DFT (r2SCAN) predicts that B₃FMg₅O₉ [Cm] has a unit cell volume (Z = 2) of 348.6 Å³.

DFT (PBEsol) predicts that As₂GaIn₄Sb₃ [Imm2] has a cell volume V of 611.8 Å³ and a number of formula units Z of 2.

SG4 gives Mg₂Pb₂SSe₃ [P4mm] a volume of the unit cell of 191.2 Å³, a number of formula units Z of 1 and a volume per atom of 23.90 Å³.

BEEF-vdW gives La₇Pd₃ [P6₃mc] a cell volume V (Z = 2) of 628.4 Å³.